Computed values

* Pb3SrTe4 [Pm-3m, No. 221]: PET-OMAD-S (machine-learned potential) average linear thermal expansion coefficient at 300 K 21.01 ppm/K, macroscopic Grüneisen parameter at 300 K 1.928, isobaric heat capacity C_p at T = 300 K 204.32 J/(mol K), absolute entropy at 298.15 K 429.76 J/(mol K)